r2SCAN run on cubic CaCu3Ga2Ru2O12 (space group Pn-3) finished: volume = 10.0 Å^3/atom